First-principles data

Li3TaS4 (P-43m) by r²SCAN -> volume of the unit cell 222.5 Å³, number of atoms in the cell 8, volume per atom 27.81 Å³
GaSeTe (P1, no. 1) by rev-vdW-DF2 -> volume of the unit cell 163.7 Å³, number of formula units Z 2
SnZn5Ca3Li3 (Imm2, no. 44) by PBEsol -> conventional cell volume (24 atoms) 487.4 Å³
Lu2ScHf6 (C2/m) by r²SCAN -> volume of the conventional unit cell 850.3 Å³, number of formula units Z 4, volume per atom 23.62 Å³
NbSTe (F-43m, no. 216) by SevenNet-0 (machine-learned potential) -> unit cell volume (48 atoms) 1193 Å³
SnSiO4 (Cmmm, no. 65) by rigid-ion Morse (force field) -> unit cell volume 121.0 Å³, number of formula units Z 2
LaFAt2 (R3m, no. 160) by HSE06+D3 -> cell volume (hexagonal axes) 400.3 Å³, number of atoms in the cell 12
In2Pb3Te3I2 (Cmcm, no. 63) by r²SCAN -> unit cell volume (40 atoms) 1754 Å³, volume per atom 43.85 Å³